Mn(VO)2(PO4)2·4H2O [I4/m]
functional: r2SCAN+U
Mn 3d electron count per atom (filled states): 5.1
occupied Mn 3d band centre relative to the VBM: -2.14 eV
V 3d electron count per atom (filled states): 3.0
occupied V 3d band centre relative to the VBM: -3.44 eV
H 1s electron count per atom (filled states): 0.4
occupied H 1s band centre relative to the VBM: -8.06 eV

monoclinic Rb2CeO3 [C2/m, monoclinic]
functional: r2SCAN with spin–orbit coupling
valence-band spin splitting: 0.00 meV
valence-band spin-splitting coefficient α: 0.00 eV Å
CB spin splitting: 0.00 meV
conduction-band spin-splitting coefficient α: 0.00 eV Å